DFT results

## Ta3W5 (Pmmm)
MACE-MPA-0 (machine-learned potential) results
unit cell volume (8 atoms): 134.0 Å³
volume per atom: 16.75 Å³

## NF3 (I-43m)
r2SCAN+rVV10 results
unit cell volume (32 atoms): 452.5 Å³

## bismuth orthotantalate (BiTaO4) (Pnna)
r²SCAN results
unit cell volume (24 atoms): 332.9 Å³

## ZrTaFe2 (P4/mmm)
r²SCAN results
unit cell volume (Z = 1): 61.05 Å³

## Ti4AuZn3 (P4/mmm)
SevenNet-l3i5 (machine-learned potential) results
unit cell volume (Z = 1): 127.7 Å³
volume per atom: 15.96 Å³

## Sn4O5 (I4/m)
HSE results
unit cell volume: 286.6 Å³
number of formula units Z: 2
volume per atom: 15.92 Å³

## Ti2FeRuAl4 (P-4m2)
r²SCAN results
unit cell volume: 110.5 Å³
number of atoms in the cell: 8
volume per atom: 13.82 Å³

## MgAuZn2Se4 (I-42m)
BLYP results
unit cell volume (Z = 2): 432.7 Å³

## Ni4Ag4Ge (I4/mmm)
HISS results
remark: doubtful: it relaxed to a cell whose proportions differ from the given one's by over 8%
unit cell volume (18 atoms): 276.4 Å³

## Bi2MoO6 (Pbca)
r²SCAN results
unit cell volume: 478.4 Å³
number of atoms in the cell: 36
volume per atom: 13.29 Å³

## CdBe3Te4 (I-42m)
r2SCAN+rVV10 results
unit cell volume (16 atoms): 401.4 Å³

## Mg3Pd (P6_3/mmc)
r²SCAN results
unit cell volume (Z = 2): 155.2 Å³
volume per atom: 19.40 Å³